{"compound": "YZnGa₂Al", "space_group": "I4̄m2", "method": "r2SCAN", "interband imaginary permittivity ε″ at 3 eV": 18, "interband imaginary permittivity ε″ at 5 eV": 7.8}